Calculations on the Mössbauer hyperfine parameters of 121Sb in EuFe4Sb12 [Im-3] with r2SCAN meta-GGA yield an antimony isomer shift referenced to InSb of -0.62 mm/s, a quadrupolar coupling constant at the Sb nucleus of 7.71 mm/s, a principal component of the electric field gradient at the antimony site of -17.6 ×10²¹ V/m² and a (Vxx − Vyy)/Vzz at the Sb site of 0.40.
Calculations on the Mössbauer hyperfine parameters of 121Sb in PtAu2Sb6 [P-31m] with r²SCAN+rVV10 yield an antimony isomer shift referenced to InSb of -1.91 mm/s, a quadrupolar coupling constant at the Sb nucleus of -2.04 mm/s, a principal component of the electric field gradient at the antimony site of 4.65 ×10²¹ V/m² and a (Vxx − Vyy)/Vzz at the Sb site of 0.58.
Calculations on the 121Sb Mössbauer spectrum of Sr2NiSbN [P4/mmm] with r2SCAN meta-GGA yield an antimony isomer shift referenced to InSb of 0.34 mm/s, a quadrupolar coupling constant at the Sb nucleus of -16.22 mm/s, a principal component of the electric field gradient at the antimony site of 37.0 ×10²¹ V/m² and a (Vxx − Vyy)/Vzz at the Sb site of 0.00.
Calculations on the 121Sb Mössbauer spectrum of Sr4SbAsI2 [P2/m] with r²SCAN+rVV10 yield an antimony isomer shift referenced to InSb of 1.55 mm/s, a quadrupolar coupling constant at the Sb nucleus of -2.33 mm/s, a principal component of the electric field gradient at the antimony site of 5.31 ×10²¹ V/m² and a (Vxx − Vyy)/Vzz at the Sb site of 0.58.
With r²SCAN+rVV10, we obtain for the Mössbauer hyperfine parameters of 121Sb in Sb2P4O13 [C2/c] an antimony isomer shift referenced to InSb of -8.53 mm/s, a quadrupolar coupling constant at the Sb nucleus of 11.89 mm/s, a principal component of the electric field gradient at the antimony site of -27.1 ×10²¹ V/m² and a (Vxx − Vyy)/Vzz at the Sb site of 0.15.
With r²SCAN+rVV10, we obtain for the Mössbauer hyperfine parameters of 121Sb in La5Sb2AsN [P4/mmm] an antimony isomer shift referenced to InSb of 1.48 mm/s, a quadrupolar coupling constant at the Sb nucleus of 0.14 mm/s, a principal component of the electric field gradient at the antimony site of -0.33 ×10²¹ V/m² and a (Vxx − Vyy)/Vzz at the Sb site of 0.00.
Calculations on the Mössbauer hyperfine parameters of 121Sb in Ta2BSb [P63/mmc] with r2SCAN meta-GGA yield an antimony isomer shift referenced to InSb of 1.27 mm/s, a quadrupolar coupling constant at the Sb nucleus of 4.78 mm/s, a principal component of the electric field gradient at the antimony site of -10.9 ×10²¹ V/m² and a (Vxx − Vyy)/Vzz at the Sb site of 0.00.
Calculations on the Mössbauer hyperfine parameters of 121Sb in Y8Sb3Te4S [R-3m] with r²SCAN+rVV10 yield an antimony isomer shift referenced to InSb of 1.70 mm/s, a quadrupolar coupling constant at the Sb nucleus of 0.85 mm/s, a principal component of the electric field gradient at the antimony site of -1.94 ×10²¹ V/m² and a (Vxx − Vyy)/Vzz at the Sb site of 0.46.
Calculations on the Mössbauer hyperfine parameters of 121Sb in Zn3SnSb3 [R-3] with r²SCAN+rVV10 yield an antimony isomer shift referenced to InSb of -0.39 mm/s, a quadrupolar coupling constant at the Sb nucleus of -2.15 mm/s, a principal component of the electric field gradient at the antimony site of 4.91 ×10²¹ V/m² and a (Vxx − Vyy)/Vzz at the Sb site of 0.73.
Calculations on the 121Sb Mössbauer spectrum of Sc3SbTe3 [I4132] with r²SCAN+rVV10 yield an antimony isomer shift referenced to InSb of 1.38 mm/s, a quadrupolar coupling constant at the Sb nucleus of -0.12 mm/s, a principal component of the electric field gradient at the antimony site of 0.27 ×10²¹ V/m² and a (Vxx − Vyy)/Vzz at the Sb site of 0.00.
Calculations on the 121Sb Mössbauer spectrum of Sr5Sb2O2 [Ima2] with r²SCAN+rVV10 yield an antimony isomer shift referenced to InSb of 1.62 mm/s, a quadrupolar coupling constant at the Sb nucleus of 2.17 mm/s, a principal component of the electric field gradient at the antimony site of -4.95 ×10²¹ V/m² and a (Vxx − Vyy)/Vzz at the Sb site of 0.29.
With r²SCAN+rVV10, we obtain for the 121Sb Mössbauer spectrum of Ba2SbCl [Pnma] an antimony isomer shift referenced to InSb of 1.22 mm/s, a quadrupolar coupling constant at the Sb nucleus of 1.75 mm/s, a principal component of the electric field gradient at the antimony site of -3.99 ×10²¹ V/m² and a (Vxx − Vyy)/Vzz at the Sb site of 0.78.
With r2SCAN meta-GGA, we obtain for the Mössbauer hyperfine parameters of 121Sb in La3Cd2Sb3O14 [R-3m] an antimony isomer shift referenced to InSb of 7.92 mm/s, a quadrupolar coupling constant at the Sb nucleus of 6.58 mm/s, a principal component of the electric field gradient at the antimony site of -15.0 ×10²¹ V/m² and a (Vxx − Vyy)/Vzz at the Sb site of 0.04.
Calculations on the Mössbauer hyperfine parameters of 121Sb in freieslebenite (AgPbSbS3) with r2SCAN meta-GGA yield an antimony isomer shift referenced to InSb of -5.56 mm/s, a quadrupolar coupling constant at the Sb nucleus of 7.24 mm/s, a principal component of the electric field gradient at the antimony site of -16.5 ×10²¹ V/m² and a (Vxx − Vyy)/Vzz at the Sb site of 0.41.
With r²SCAN+rVV10, we obtain for the Mössbauer hyperfine parameters of 121Sb in Cs2SnSb2S6 [P-3] an antimony isomer shift referenced to InSb of -2.99 mm/s, a quadrupolar coupling constant at the Sb nucleus of 12.72 mm/s, a principal component of the electric field gradient at the antimony site of -29.0 ×10²¹ V/m² and a (Vxx − Vyy)/Vzz at the Sb site of 0.00.
With r²SCAN+rVV10, we obtain for the Mössbauer hyperfine parameters of 121Sb in Sr6Bi2SbP [P21/c] an antimony isomer shift referenced to InSb of 1.31 mm/s, a quadrupolar coupling constant at the Sb nucleus of -3.36 mm/s, a principal component of the electric field gradient at the antimony site of 7.66 ×10²¹ V/m² and a (Vxx − Vyy)/Vzz at the Sb site of 0.74.
With r2SCAN meta-GGA, we obtain for the 121Sb Mössbauer spectrum of Ag5SbSe4 [Cmc21] an antimony isomer shift referenced to InSb of -3.86 mm/s, a quadrupolar coupling constant at the Sb nucleus of 10.07 mm/s, a principal component of the electric field gradient at the antimony site of -23.0 ×10²¹ V/m² and a (Vxx − Vyy)/Vzz at the Sb site of 0.20.
Calculations on the Mössbauer hyperfine parameters of 121Sb in TlHgSbTe3 [Cmc21] with r²SCAN+rVV10 yield an antimony isomer shift referenced to InSb of -6.34 mm/s, a quadrupolar coupling constant at the Sb nucleus of -0.95 mm/s, a principal component of the electric field gradient at the antimony site of 2.16 ×10²¹ V/m² and a (Vxx − Vyy)/Vzz at the Sb site of 0.96.
With r²SCAN+rVV10, we obtain for the Mössbauer hyperfine parameters of 121Sb in CaLaSbTe [R3m] an antimony isomer shift referenced to InSb of 1.25 mm/s, a quadrupolar coupling constant at the Sb nucleus of -1.13 mm/s, a principal component of the electric field gradient at the antimony site of 2.57 ×10²¹ V/m² and a (Vxx − Vyy)/Vzz at the Sb site of 0.00.
Calculations on the Mössbauer hyperfine parameters of 121Sb in CsNa5Sb2 [Immm] with r²SCAN+rVV10 yield an antimony isomer shift referenced to InSb of 0.95 mm/s, a quadrupolar coupling constant at the Sb nucleus of -2.75 mm/s, a principal component of the electric field gradient at the antimony site of 6.26 ×10²¹ V/m² and a (Vxx − Vyy)/Vzz at the Sb site of 0.68.
With r²SCAN+rVV10, we obtain for the Mössbauer hyperfine parameters of 121Sb in Cs3SbSe4 [Pnma] an antimony isomer shift referenced to InSb of 1.85 mm/s, a quadrupolar coupling constant at the Sb nucleus of 1.12 mm/s, a principal component of the electric field gradient at the antimony site of 2.57 ×10²¹ V/m² and a (Vxx − Vyy)/Vzz at the Sb site of 0.98.
Calculations on the Mössbauer hyperfine parameters of 121Sb in La3GeSb [Cmcm] with r²SCAN+rVV10 yield an antimony isomer shift referenced to InSb of 1.20 mm/s, a quadrupolar coupling constant at the Sb nucleus of 3.44 mm/s, a principal component of the electric field gradient at the antimony site of -7.84 ×10²¹ V/m² and a (Vxx − Vyy)/Vzz at the Sb site of 0.52.
Calculations on the 121Sb Mössbauer spectrum of Pd3Sb [Pmmn] with r2SCAN meta-GGA yield an antimony isomer shift referenced to InSb of 1.46 mm/s, a quadrupolar coupling constant at the Sb nucleus of -1.19 mm/s, a principal component of the electric field gradient at the antimony site of 2.72 ×10²¹ V/m² and a (Vxx − Vyy)/Vzz at the Sb site of 0.87.
Calculations on the Mössbauer hyperfine parameters of 121Sb in Ca2CdSbP [Cmc21] with r²SCAN+rVV10 yield an antimony isomer shift referenced to InSb of 1.13 mm/s, a quadrupolar coupling constant at the Sb nucleus of 6.83 mm/s, a principal component of the electric field gradient at the antimony site of -15.6 ×10²¹ V/m² and a (Vxx − Vyy)/Vzz at the Sb site of 0.47.
Calculations on the Mössbauer hyperfine parameters of 121Sb in SbP5 [P21/m] with r2SCAN meta-GGA yield an antimony isomer shift referenced to InSb of -5.46 mm/s, a quadrupolar coupling constant at the Sb nucleus of 5.05 mm/s, a principal component of the electric field gradient at the antimony site of -11.5 ×10²¹ V/m² and a (Vxx − Vyy)/Vzz at the Sb site of 0.89.
With r2SCAN meta-GGA, we obtain for the Mössbauer hyperfine parameters of 121Sb in EuSbO4 [P21/c] an antimony isomer shift referenced to InSb of 8.13 mm/s, a quadrupolar coupling constant at the Sb nucleus of -2.50 mm/s, a principal component of the electric field gradient at the antimony site of 5.69 ×10²¹ V/m² and a (Vxx − Vyy)/Vzz at the Sb site of 0.17.
With r²SCAN+rVV10, we obtain for the Mössbauer hyperfine parameters of 121Sb in LaSn2Sb [P4/mmm] an antimony isomer shift referenced to InSb of -1.56 mm/s, a quadrupolar coupling constant at the Sb nucleus of -13.37 mm/s, a principal component of the electric field gradient at the antimony site of 30.5 ×10²¹ V/m² and a (Vxx − Vyy)/Vzz at the Sb site of 0.00.
Calculations on the Mössbauer hyperfine parameters of 121Sb in Ti3Sb [Pmmn] with r2SCAN meta-GGA yield an antimony isomer shift referenced to InSb of 2.81 mm/s, a quadrupolar coupling constant at the Sb nucleus of -1.48 mm/s, a principal component of the electric field gradient at the antimony site of 3.37 ×10²¹ V/m² and a (Vxx − Vyy)/Vzz at the Sb site of 0.16.
With r2SCAN meta-GGA, we obtain for the 121Sb Mössbauer spectrum of AgAu7Ga2Sb2 [I4/mmm] an antimony isomer shift referenced to InSb of -2.46 mm/s, a quadrupolar coupling constant at the Sb nucleus of 2.83 mm/s, a principal component of the electric field gradient at the antimony site of -6.45 ×10²¹ V/m² and a (Vxx − Vyy)/Vzz at the Sb site of 0.00.